Simulation summary

NbCoSn [F-43m] / GW (G₀W₀@r2SCAN) / theoretical minimum direct energy gap: 1.59 eV
MnPd3Zn2 [P4/mmm] / r2SCAN meta-GGA / Mn 3d projected DOS at the Fermi level (states/eV per Mn atom): 0.16 / Pd 4d projected DOS at the Fermi level (states/eV per Pd atom): 0.086 / Zn 3d projected DOS at the Fermi level (states/eV per Zn atom): 0.005
Cu1 La1 Se2 [P2₁/c] / r2SCAN meta-GGA / specific heat at constant volume at 298 K: 0.268 J/g·K
Au4 Mn1 Sc1 [P4/mmm] / r2SCAN meta-GGA / V/N: 17.6 A^3/atom
Ca1 Ir2 [P6₃/mmc] / r2SCAN meta-GGA / average Bader charge of Ca: 1.37 e / average Bader charge of Ir: -0.68 e
TiFe3Co4 [P4/mmm] / r2SCAN meta-GGA / ρ_calc: 7.89 g/cm3 / energy relative to competing phases: 16 meV per atom / energy of cohesion: 4.95 eV per atom / total density of states (TDOS) at EF: 0.38 per eV per atom
La2 Mg2 Sb3 [C2/m] / r2SCAN+rVV10 / plasma frequency ωp: 1.72 eV / Fermi-surface rms average of vF: 2.38 ×10⁵ m/s / interconnect figure of merit ρλ: 45.1 ×10⁻¹⁶ Ω m² / min. plasma freq.: 1.13 eV / maximum Drude plasma frequency: 2.24 eV / best-axis ρλ: 27.2 ×10⁻¹⁶ Ω m²
Y-123 (Ba₂YCu₃O₇) / r2SCAN meta-GGA / density of electronic states at εF: 0.19 per eV per atom
Ag1 Al1 Sr1 [Pnma] / r2SCAN meta-GGA / R(450 nm): 64 % / R(550 nm): 63 % / R(633 nm): 58 % / R(650 nm): 58 %
zinc-blende GaAs [F-43m], O on As's site next to Zn on Ga's site / HSE06 hybrid DFT (remark: the host may rearrange around O_As–Zn_Ga(-2); at or just beyond a band edge in HSE06) / (2−/0) defect level above the top of the valence band: 1.39 eV / (2−/0) defect level below the bottom of the conduction band: -0.04 eV
C2 N4 O4 Se3 [C2/c] / rVV10 / V/N: 15.9 A^3/atom
ZnSc₂S₄ thiospinel, Zn-site vacancy (VZn), growth conditions giving the lowest defect formation energy / r2SCAN with HSE06 band edges / formation energy in the +4 charge state with the Fermi level at the valence band maximum: 1.70 eV / formation energy in the +3 charge state with the Fermi level at the valence band maximum: 1.61 eV / formation energy in the +2 charge state with the Fermi level at the valence band maximum: 1.46 eV / formation energy in the +1 charge state with the Fermi level at the valence band maximum: 2.55 eV / formation energy in the -2 charge state with the Fermi level at the valence band maximum: 3.06 eV